Calculated properties

formula  symmetry  system  method  remark  result
tetragonal ZnNi₂Ga  #123  -  r2SCAN+rVV10  -  formation energy -0.33 eV per atom
orthorhombic Pd₃BiP  #62  -  r2SCAN meta-GGA  -  unscreened plasma energy of free electrons 3.32 eV; least unscreened plasma energy over polarisations 3.19 eV; lowest plasmon 17.31 eV; plasmonic quality −ε1/ε2 at 633 nm 0.36; sunlight absorbed by an opaque piece 37 %; daylight through a 10 nm film 24 %
tetragonal Ti₃NbGa₂  #123  -  r2SCAN meta-GGA  -  unscreened plasma energy of free electrons 3.76 eV; least unscreened plasma energy over polarisations 1.86 eV; lowest plasmon 17.73 eV; sunlight absorbed by an opaque piece 42 %; daylight through a 10 nm film 19 %; width of hyperbolic range 0.00 eV
La2YAlC  P4/mmm  -  r2SCAN meta-GGA  -  interband ε2 (0.5 eV) 30; interband ε2 (0.75 eV) 25; interband ε2 (1 eV) 22; interband ε2 (1.25 eV) 22; interband ε2 (1.5 eV) 22; interband ε2 (2 eV) 20
monoclinic ZnGe₂S₂Br₂  #6  -  r2SCAN meta-GGA  -  volume 26.9 Å³ per atom
tetragonal CaRuC  #129  -  r2SCAN+SOC  -  density of states within about 0.2 eV of the Fermi level 0.416 states/eV per atom
zincblende Si₀.₅Ge₀.₅  #216  arsenic-hydrogen pair (As_Si–Hᵢ), long-range-ordered alloy  HSE06 hybrid DFT  As_Si–H_i(0) can rearrange into a lower defect; As_Si–H_i can rearrange into a lower defect  transition level above valence band (+2/0) 0.07 eV; transition level below conduction band (+2/0) 1.03 eV
Ca3Ag(CO3)4  C2  -  r2SCAN meta-GGA  -  magnetisation 0.046 T; spin polarisation at Fermi level -100 %
tetragonal Ca₂Ni₃PdSn₄  #115  -  r2SCAN meta-GGA  -  interband ε2 (0.5 eV) 94; interband ε2 (0.75 eV) 50; interband ε2 (1 eV) 28; interband ε2 (1.25 eV) 19; interband ε2 (1.5 eV) 19; interband ε2 (2 eV) 9.8
monoclinic MnVP₂O₇  #5  T/K = 300  r2SCAN+U  -  cubic forces at classical thermal displacements percent of harmonic 14; tunnelling percent of conductivity 17
B1 BaTe  -  oxygen substitutional on tellurium  r2SCAN+rVV10 with HSE06 band edges  -  transition level above valence band (+2/0) 0.08 eV; transition level below conduction band (+2/0) 2.22 eV
orthorhombic C₆H₄Cl₂N₂Ni  #62  -  r2SCAN+rVV10 shifted to the HSE06 gap  -  onset of direct absorption at 1 per μm 4.12 eV; computed onset above band gap 0.55 eV; onset of direct absorption at 10 per μm 4.72 eV; direct absorption at 589 nm 0.00 per μm; efficiency of an ideal solar cell 0.5 μm thick by direct absorption 0.0 %
rhombohedral Ti₆Ni₇  #166  -  r2SCAN meta-GGA  -  volume 13.0 Å³ per atom
rhombohedral FrSr₂IO₆  #146  -  r2SCAN + spin-orbit coupling  -  valence spin splitting 31 meV; conduction spin splitting 3 meV; conduction spin splitting coefficient α 0.16 eV Å
double perovskite Sr₂MgWO₆  #87  self-trapped hole  r2SCAN meta-GGA  -  trapping energy 0.57 eV; level above valence band 1.85 eV; distortion energy 1.28 eV; hopping barrier 0.27 eV
monoclinic MnNbO₄  #12  T/K = 300  r2SCAN+U  -  frequency below which heat is carried in 100 nm grains (50%) 98 cm-1; frequency below which heat is carried in 100 nm grains (90%) 306 cm-1
CaRhAl11  C2/m  -  r2SCAN meta-GGA  -  resistivity times mean free path along worst axis 18.8 ×10⁻¹⁶ Ω m²
monoclinic Mo₂NCl₈  #13  -  r2SCAN+U+rVV10  -  energy above hull 199 meV/atom; density 2.97 g/cm³
hexagonal ScCu₂Ga₃  #191  -  DFT (PBEsol)  -  volume 15.2 Å³ per atom
tetragonal La₂NiCu₃Si₄  #115  -  r2SCAN meta-GGA  -  mean Bader charge (La) 1.51 e; mean Bader charge (Ni) -0.47 e; mean Bader charge (Cu) -0.29 e; mean Bader charge (Si) -0.42 e
calcium peroxide (001) [I4/mmm]/lanthanum oxyorthosilicate (100) [P2₁/c] heterojunction  -  -  r2SCAN+rVV10 with HSE06 band edges  -  valence offset (film less substrate) 0.41 eV
monoclinic PbGa₂I₂Br₂  #12  -  r2SCAN + spin-orbit coupling  -  r2SCAN gap with the coupling 2.14 eV
trigonal Nd₂O₂S  #164  T/K = 600  r2SCAN meta-GGA  -  cubic forces at classical thermal displacements percent of harmonic 21; four phonon percent of heat carrying phonons scattering 8; tunnelling percent of conductivity 2
tetragonal TiSb₂  #140  -  r2SCAN meta-GGA  -  mean phonon frequency (Ti) 223 cm-1; mean phonon frequency (Sb) 118 cm-1
GaTi2S4  Fd-3m  -  r2SCAN meta-GGA  -  quadrupole coupling size (Ti) 11.1 MHz; highest NQR line (Ti) 2.37 MHz; field gradient Vzz (S) 8.64 ×10²¹ V/m²; field gradient's asymmetry (S) 0.00; quadrupole coupling size (S) 14.5 MHz; highest NQR line (S) 7.25 MHz
tetragonal ordered Cs₀.₅Rb₀.₅LiTe  #99  -  SevenNet-l3i5 (machine-learned potential)  -  elastic constant C44 8.19 GPa; Poisson's ratio (Hill average) 0.262; longitudinal speed of sound in a polycrystal 2.491 km/s; transverse speed of sound in a polycrystal 1.415 km/s; elastic Debye temperature 144.4 K
rhombohedral ordered LiTa₀.₅Nb₀.₅O₃  #146  lithium on the tantalum site  r2SCAN with HSE06 band edges  further charges may be stable  unpaired electrons (charge +1) 1; unpaired electrons (charge 0) 0.00; unpaired electrons (charge -4) 0.00
monoclinic KInF₃  #12  -  HSE06 hybrid DFT  -  computed band gap 3.89 eV
triclinic C₁₆H₁₄O₆  #2  -  r2SCAN+rVV10  -  mean Bader basin volume (C) 8.9 Å³; mean Bader basin volume (H) 5.7 Å³; mean Bader basin volume (O) 15.1 Å³
Dy2Co(SO4)2(TeO3)2  P-1  (010) surface, ending in O over O and OTe, from the bulk band edges  HSE06 hybrid DFT  4f levels left out  surface electron affinity 2.76 eV
hexagonal Hf₂BiAs  #194  -  r2SCAN meta-GGA  -  electrons per atom (filled shells, As 4s) 1.4; band centre from the Fermi level (filled shells, As 4s) -12.38 eV; electrons per atom (filled shells, As 4p) 3.7; band centre from the Fermi level (filled shells, As 4p) -4.49 eV
orthorhombic MgCd₂S₃  #44  electrons  r2SCAN + spin-orbit coupling  -  Seebeck coefficient at 600 K (doping 1e+18 per cm³) -388 μV/K; Seebeck coefficient at 600 K (doping 1e+19 per cm³) -200 μV/K; Seebeck coefficient at 600 K (doping 1e+20 per cm³) -65 μV/K